## BeB12C2 [R-3m]
r²SCAN results
bulk over shear modulus: 1.27
longitudinal sound speed: 13.9 km/s
transverse sound speed: 8.61 km/s
mean sound speed: 9.50 km/s
Debye temperature: 1450 K
minimum lattice thermal conductivity: 4.6 W/(m K)

## KGdSiSe4 [P2_1]
r2SCAN+rVV10 results
Curie Weiss temperature: -0.46 K

## MgHgO2 [R-3m], Hg vacancy, in equilibrium with the phases into which the crystal would decompose
r2SCAN with HSE06 band edges results
formation energy with Fermi level at valence band top (charge +2): 0.31 eV
formation energy with Fermi level at valence band top (charge +1): 0.65 eV
formation energy with Fermi level at valence band top (charge 0): 2.46 eV
formation energy with Fermi level at valence band top (charge -1): 4.88 eV
formation energy with Fermi level at valence band top (charge -2): 7.43 eV

## Ca3Al2N4 [C2/c], antisite calcium on the aluminum sublattice (Ca_Al), in the growth that favours it most
r2SCAN with HSE06 band edges results
remark: further charges may be stable
formation energy with Fermi level at valence band top (charge 0): 2.75 eV
formation energy with Fermi level at valence band top (charge -1): 3.90 eV

## Pd9CuAl2 [P4/mmm]
r²SCAN results
states at the Fermi level per eV per atom of its element (Pd 4d): 0.94
states at the Fermi level per eV per atom of its element (Cu 3d): 0.34
states at the Fermi level per eV per atom of its element (Al 3p): 0.16

## La6TeBr8 [R-3]
HSE06 results
calculated band gap: 0.00 eV

## ordered AlAs0.75Sb0.25 [Pmm2]
GGA-PBEsol results
mean electron mass: 0.20 m_e

## PbNdO [P4/nmm]
HSE06 results
remark: 4f levels left out
calculated band gap: 0.00 eV

## Mg4IrCu [I422]
r²SCAN results
reflectance (450 nm): 53 %
reflectance (550 nm): 61 %
reflectance (633 nm): 62 %
reflectance (650 nm): 62 %

## C4H6ON2S2 [P-1]
r2SCAN+rVV10 results
elastic constant (C11): 22.9 GPa
elastic constant (C12): 10.7 GPa
elastic constant (C13): 9.1 GPa
elastic constant (C22): 13.1 GPa
elastic constant (C23): 9.7 GPa
elastic constant (C33): 16.7 GPa

## CsHg2AlS4 [I222]
r2SCAN+rVV10 results
field gradient Vzz (Cs): 6.06 ×10²¹ V/m²
field gradient's asymmetry (Cs): 0.09
quadrupole coupling size (Cs): 0.503 MHz
highest NQR line (Cs): 0.108 MHz
field gradient Vzz (Al): -0.23 ×10²¹ V/m²
field gradient's asymmetry (Al): 0.65

## Rb2Ag2NpS4 [C2/m]
r2SCAN+rVV10 results
hole mass (along b): 0.55 m_e
hole mass (along a): 2.7 m_e

## LiAg2VO4 [P-1]
r²SCAN results
net moment: 0.00 μB/atom

## La4Mn5Si4O22 [C2/m]
r2SCAN+U results
net moment: 0.00 μB/atom

## Cs3OCl [Pnma]
r2SCAN+rVV10 results
rms displacement along one axis at 298 K (Cs): 0.166 Å
rms displacement along one axis at 298 K (O): 0.178 Å
rms displacement along one axis at 298 K (Cl): 0.177 Å

## amorphous Ti52Ga48 oxide
r²SCAN results
remark: a learned potential made the glass
static dielectric constant: 19.097